Computed values

Within PBE, orthorhombic W3Si4Ge2 (Fmm2, #42) is found to have a cell volume of 513.9 Å³ and a number of atoms in the cell of 36.

Ti6Pt5Zn (C2/m) was studied in r2SCAN, where its cell volume equals 368.9 Å³ and its number of atoms in the cell equals 24.

KYSi (P4/nmm) was studied in r2SCAN, where its cell volume (Z = 2) equals 206.9 Å³ and its volume per atom equals 34.48 Å³.

Within PET-OMat-S (machine-learned potential), chalcopyrite cadmium tin arsenide (I-42d, #122) is found to have a cell volume (Z = 4) of 473.7 Å³ and a volume per atom of 29.60 Å³.

monoclinic Ba5In3HfTa3O18 (C2/m, #12) was studied in r²SCANh, where its cell volume equals 1694 Å³ and its number of formula units Z equals 4.

tetragonal SnGeC2 (P-4m2, #115) was studied in HSE06, where its cell volume equals 110.4 Å³ and its number of formula units Z equals 2.

rhombohedral magnesium sulphide (R3m, #160) was studied in PBEsol, where its cell volume (hexagonal axes, 36 atoms) equals 812.3 Å³.

trigonal InGa5As5Sb (P3m1, #156) was studied in r2SCAN, where its cell volume equals 296.7 Å³, its number of formula units Z equals 1 and its volume per atom equals 24.72 Å³.

Within PET-MAD-S 1.6 (machine-learned potential), cubic Cs2KRhF6 (Fm-3m, #225) is found to have a cell volume of 742.5 Å³, a number of atoms in the cell of 40 and a volume per atom of 18.56 Å³.

RhCo (R-3m) was studied in PET-OMat-S (machine-learned potential), where its cell volume (hexagonal axes) equals 76.39 Å³ and its number of formula units Z equals 3.

AcAs (Fm-3m) was studied in r²SCAN+rVV10, where its cell volume equals 264.2 Å³ and its number of atoms in the cell equals 8.

tetragonal zinc arsenide (P42/nmc, #137) was studied in r2SCAN, where its cell volume equals 811.6 Å³ and its number of formula units Z equals 8.

MgPdAl (P4/nmm) was studied in r2SCAN, where its cell volume (Z = 2) equals 104.5 Å³ and its volume per atom equals 17.42 Å³.

TbTiSi (P4/nmm) was studied in MACE-MPA-0 (machine-learned potential), where its cell volume equals 121.3 Å³ and its number of atoms in the cell equals 6.

Within MACE-MPA-0 (machine-learned potential), Zr5CN4 (C2/m) is found to have a cell volume of 247.3 Å³, a number of atoms in the cell of 20 and a volume per atom of 12.37 Å³.

Within PBE, Cd5Zn3Se8 (Cm) is found to have a cell volume of 874.7 Å³ and a number of formula units Z of 2.

Within PW91, hexagonal close-packed palladium is found to have a cell volume (2 atoms) of 30.74 Å³ and a volume per atom of 15.37 Å³.

K2Na3OsO6 (C2/m) was studied in r2SCAN, where its cell volume equals 342.7 Å³ and its number of formula units Z equals 2.

tetragonal NdIrP (I41md, #109) was studied in TM, where its cell volume (12 atoms) equals 231.1 Å³.

hexagonal ZrTiZnN (P63mc, #186) was studied in r2SCAN, where its cell volume equals 117.4 Å³, its number of formula units Z equals 2 and its volume per atom equals 14.68 Å³.

Within r2SCAN, tetragonal V4CrIr5 (P4/mmm, #123) is found to have a cell volume (Z = 1) of 134.8 Å³.

Within r²SCAN+rVV10, orthorhombic Rb2SiAs2 (Ibam, #72) is found to have a cell volume (20 atoms) of 633.2 Å³.

Within PBEsol, Sr4SiGeO8 (F222) is found to have a cell volume of 861.2 Å³ and a number of atoms in the cell of 56.

monoclinic AlB5N5P (Cm, #8) was studied in PBE+D3(BJ), where its cell volume (Z = 2) equals 286.0 Å³.